According to r²SCAN, Al6CrHf [P4/mmm] has a volume-normalized absorption cross section of a small nanosphere in water (400–700 nm) of 11 μm²/μm³ and a volume-normalized absorption cross section of a small nanosphere in water (700–1350 nm) of 4.5 μm²/μm³.